Simulation summary

Crystal; System; Functional; Remark; Result
amorphous Zr2Al2O7; Ce on Zr's site, mean over sites; HSE; "this method missed its lab check; a learned potential made the glass; only 2 of 6 sites gave a value"; "vertical level above valence band (charge +1 to 0) 2.23 eV; vertical level below conduction band (charge +1 to 0) 3.07 eV"
hydrogenated amorphous silicon, with 10% H; Al incorporated on the Si site (AlSi), mean of the individual site values; HSE; "this method missed its lab check in oxides; a learned potential made the glass; only 2 of 6 sites gave a value"; "vertical level above valence band (charge 0 to -1) 0.83 eV; vertical level below conduction band (charge 0 to -1) 0.82 eV"
amorphous Hf2Si2O5N2; O vacancy, mean over sites; HSE; "this method missed its lab check in oxides; a learned potential made the glass; only 1 of 6 sites gave a value"; "vertical level above valence band (charge +2 to +1) 4.18 eV; vertical level below conduction band (charge +2 to +1) 0.44 eV; vertical level above valence band (charge 0 to -1) 4.58 eV; vertical level below conduction band (charge 0 to -1) 0.06 eV"
non-crystalline Zr₃₃.₃₃O₆₆.₆₇ (at.%); O vacancy defect (VO), mean of the individual site values; HSE; "this method missed its lab check; a learned potential made the glass; only 6 of 12 sites gave a value"; "vertical level above valence band (charge +1 to 0) 5.11 eV; vertical level below conduction band (charge +1 to 0) 0.17 eV"
non-crystalline La₁₈.₁₈Si₁₈.₁₈O₆₃.₆₄ (at.%); C incorporated on the O site (CO), mean of the individual site values; HSE; "this method missed its lab check; a learned potential made the glass"; "vertical level above valence band (charge -2 to -1) 2.58 eV; vertical level below conduction band (charge -2 to -1) 3.25 eV"
non-crystalline Sc₄₀O₆₀ (at.%); Al interstitial (Alᵢ), mean of the individual site values; HSE; "this method missed its lab check; a learned potential made the glass; only 1 of 5 sites gave a value"; "vertical level above valence band (charge +2 to +3) 1.52 eV; vertical level below conduction band (charge +2 to +3) 3.80 eV; vertical level above valence band (charge +2 to +1) 4.43 eV; vertical level below conduction band (charge +2 to +1) 0.89 eV"
amorphous Si2N2O; interstitial Cl, mean over sites; HSE; "this method missed its lab check in oxides; a learned potential made the glass; only 1 of 6 sites gave a value"; "vertical level above valence band (charge 0 to +1) -0.82 eV; vertical level below conduction band (charge 0 to +1) 5.53 eV; vertical level above valence band (charge -1 to 0) 0.88 eV; vertical level below conduction band (charge -1 to 0) 3.75 eV"
non-crystalline La₁₈.₁₈Hf₁₈.₁₈O₆₃.₆₄ (at.%); W incorporated on the Hf site (WHf), mean of the individual site values; HSE; "this method missed its lab check; a learned potential made the glass"; "vertical level above valence band (charge 0 to +1) 2.49 eV; vertical level below conduction band (charge 0 to +1) 2.84 eV; vertical level above valence band (charge 0 to -1) 5.31 eV; vertical level below conduction band (charge 0 to -1) 0.02 eV; vertical level above valence band (charge -1 to 0) 3.02 eV; vertical level below conduction band (charge -1 to 0) 2.31 eV"